r²SCAN with HSE06 band edges predicts that Hf₂Cu on a silicon(111) substrate (remark: this method failed its lab check) has an electron Schottky barrier of 0.24 eV and a hole Schottky barrier of 0.88 eV.

r²SCAN shifted to the HSE06 gap predicts that NaScB14 [Imma] has an index of refraction for a-polarized light (589 nm) of 3.34, a refractive index for 589 nm light polarised parallel to the b-axis of 3.88 and a refractive index along the c axis at 589 nm of 3.16.

DFT-HSE06 predicts that ScAg₂Ga [P4/mmm] has a lowest ω_opt(Γ) (< 0 if imaginary) of 82.02 cm-1.

r²SCAN+rVV10 and r²SCAN predicts that SrCaMgSbP [Cmc2₁] has a largest longitudinal component of the piezoelectric stress tensor in any direction of 0.49 C/m2, a maximum longitudinal piezoelectric strain coefficient of 10.7 pC/N, a maximum piezoelectric strain constant in shear of 18.1 pC/N, a magnitude of dh of 3.4 pC/N, a maximum longitudinal piezoelectric voltage coefficient g33* of 79.0 mV m/N and a maximum thickness-mode electromechanical coupling coefficient k_t² of 2.8 %.

DFT-r2SCAN gives LaTaN₃ [Cm] a hole effective mass along the b axis of 1.6 m_e, a hole effective mass at 10° from [101̄] of 2.9 m_e and a hole effective mass at 29° from [101] of 4.0 m_e.

DFT-HSE06 gives MoCu2Ni [P4/mmm] (on the lattice of MoRu2Ni) a lowest ω_opt(Γ) (< 0 if imaginary) of 145.3 cm-1.

r²SCAN+rVV10 with HSE06 band edges predicts that P4₂/mnm germanium dioxide (110)/F4̄3m indium phosphide (110) has a valence band offset (GeO₂ relative to InP) of -1.98 eV and a conduction band offset (GeO₂ relative to InP) of 0.389 eV.

DFT-HSE06 predicts that MgAl [P4/mmm] has an average DOS within approximately ±0.2 eV of the Fermi level of 0.351 states/eV per atom and an average Fermi velocity of 13.01 10⁵ m/s.

r²SCAN+SOC predicts that MgGeSe₂ [P3̄m1] has a spin splitting of the valence band of 0.00 meV, an α (VB spin splitting) of 0.00 eV Å, a magnitude of the conduction-band spin splitting of 0.00 meV and a SOC-induced spin-splitting parameter α (conduction band) of 0.00 eV Å.

DFT-HSE06 gives Pb on Bi's site in NdBi2O4Br [P4/mmm] (remark: 4f levels left out) a charge-state transition level (+1/0) referenced to the VBM of 0.32 eV, a charge-state transition level (+1/0) under the CBM of 1.82 eV, a charge-state transition level (0/-1) referenced to the VBM of 0.46 eV and a charge-state transition level (0/-1) under the CBM of 1.68 eV.

r²SCAN, against HSE06's band edges predicts that the Sc(Ti) defect in layered perovskite Sr₂TiO₄ has an acceptor level above the VBM of 0.71 eV and a deepest defect transition level, from the nearer of the VBM and CBM of 0.71 eV.

r²SCAN+U gives Ac2MgMoO6 [P-1] an energy above the convex hull of 0.0 meV/atom, a volumetric mass density of 8.42 g/cc and an energy of formation including the spin-orbit interaction of -3.183 eV/atom.